| Formula | Symmetry | Functional | Remark | Result | experiment |
|---|---|---|---|---|---|
| Mn3(PO4)2 | P21/c, monoclinic | r2SCAN+U | - | energy above hull (E_hull) 0.0 meV per atom; mass per unit volume 3.75 g cm⁻³ | Mn3(PO4)2 (phase not stated): density = 3.798 g/cm³ (X-ray cell) |
| RaY2F8 | C2/m, monoclinic | r²SCAN | - | energy above hull (E_hull) 0.0 meV per atom; cohesive energy per atom 5.93 eV/atom; mass per unit volume 5.81 g cm⁻³; formation enthalpy with spin-orbit coupling -4.409 eV/atom | - |
| CoGeTeO6 | P-31c, trigonal | r2SCAN+U | - | energy above hull (E_hull) 16 meV per atom; mass per unit volume 6.08 g cm⁻³; formation enthalpy with spin-orbit coupling -1.454 eV/atom | - |
| Pr2SnS5 | Pbam, orthorhombic | r²SCAN | 4f levels left out | energy above hull (E_hull) 0.0 meV per atom; mass per unit volume 5.19 g cm⁻³; formation enthalpy with spin-orbit coupling -1.683 eV/atom | density = 5.382 g/cm³ (orthorhombic, from X-ray cell) |
| Na3Cu2SbO6 | C2/m, monoclinic | r2SCAN+U | - | energy above hull (E_hull) 0.0 meV per atom; mass per unit volume 5.11 g cm⁻³; formation enthalpy with spin-orbit coupling -1.542 eV/atom | - |
| NpBr4 | P2/c, monoclinic | r2SCAN+rVV10 | - | energy above hull (E_hull) 15 meV per atom; cohesive energy per atom 3.75 eV/atom; mass per unit volume 5.27 g cm⁻³ | - |
| SrCoSeO6 | C2, monoclinic | r2SCAN+U | - | energy above hull (E_hull) 135 meV per atom; mass per unit volume 4.82 g cm⁻³ | - |
| Cs2NaCuF6 | Fm-3m | r²SCAN | - | energy above hull (E_hull) 0.0 meV per atom; cohesive energy per atom 3.73 eV/atom; mass per unit volume 4.78 g cm⁻³ | - |
| Rb2TlMg2Br7 | I4/mmm, tetragonal | r2SCAN+rVV10 | - | energy above hull (E_hull) 27 meV per atom; cohesive energy per atom 3.17 eV/atom; mass per unit volume 4.34 g cm⁻³; formation enthalpy with spin-orbit coupling -1.652 eV/atom | - |
| AgHgI3 | C2/m | r2SCAN+rVV10 | - | energy above hull (E_hull) 28 meV per atom; cohesive energy per atom 1.93 eV/atom; mass per unit volume 6.23 g cm⁻³; formation enthalpy with spin-orbit coupling -0.273 eV/atom | - |
| Sr2AlO3Cl | P4/nmm, tetragonal | r²SCAN | - | energy above hull (E_hull) 31 meV per atom; cohesive energy per atom 5.57 eV/atom; mass per unit volume 4.47 g cm⁻³ | - |
| alpha-AgSO4 | C2/c, monoclinic | r²SCAN | - | energy above hull (E_hull) 0.0 meV per atom; cohesive energy per atom 3.88 eV/atom; mass per unit volume 4.30 g cm⁻³ | - |
| RbTlMgCl6 | P312, trigonal | r2SCAN+rVV10 | - | energy above hull (E_hull) 16 meV per atom; cohesive energy per atom 3.12 eV/atom; mass per unit volume 3.23 g cm⁻³; formation enthalpy with spin-orbit coupling -1.681 eV/atom | - |
| ZnTi(BO3)2 | P21/c, monoclinic | r²SCAN | - | energy above hull (E_hull) 72 meV per atom; cohesive energy per atom 6.13 eV/atom; mass per unit volume 4.08 g cm⁻³ | - |
| 2H epsilon-GaSe | - | r2SCAN+rVV10 | - | energy above hull (E_hull) 0.0 meV per atom; cohesive energy per atom 3.54 eV/atom; mass per unit volume 5.04 g cm⁻³ | GaSe (hexagonal): density = 5.03 g/cm³ (300 K) |
| BaLaCdNbO6 | P1, triclinic | r²SCAN | - | energy above hull (E_hull) 32 meV per atom; cohesive energy per atom 5.98 eV/atom; mass per unit volume 6.65 g cm⁻³ | - |
| FeZrTaO6 | P42nm, tetragonal | r2SCAN+U | - | energy above hull (E_hull) 41 meV per atom; mass per unit volume 6.67 g cm⁻³; formation enthalpy with spin-orbit coupling -2.966 eV/atom | - |
| Ca2NbWN5 | Cmc21 | r²SCAN | - | energy above hull (E_hull) 41 meV per atom; cohesive energy per atom 5.84 eV/atom; mass per unit volume 5.79 g cm⁻³; formation enthalpy with spin-orbit coupling -1.112 eV/atom | - |
| YCdInCl6 | P-31c | r2SCAN+rVV10 | - | energy above hull (E_hull) 37 meV per atom; cohesive energy per atom 3.67 eV/atom; mass per unit volume 3.25 g cm⁻³ | - |
| Mg(HSO4)2·H2O | P21/c, monoclinic | r2SCAN+rVV10 | - | energy above hull (E_hull) 0.0 meV per atom; cohesive energy per atom 4.27 eV/atom; mass per unit volume 2.52 g cm⁻³ | - |
| gillespite-type BaCrSi4O10 | - | r2SCAN+U | - | energy above hull (E_hull) 6 meV per atom; mass per unit volume 3.33 g cm⁻³ | - |
| Cs3BaMg2F9 | P-3m1 | r²SCAN | - | energy above hull (E_hull) 44 meV per atom; cohesive energy per atom 4.55 eV/atom; mass per unit volume 4.81 g cm⁻³ | - |
| Mg3MnO4 | I4/mmm, tetragonal | r2SCAN+U | - | energy above hull (E_hull) 24 meV per atom; mass per unit volume 4.06 g cm⁻³ | - |
| Ag2TcCl6 | R-3 | r2SCAN+rVV10 | - | energy above hull (E_hull) 0.0 meV per atom; cohesive energy per atom 3.22 eV/atom; mass per unit volume 4.33 g cm⁻³ | - |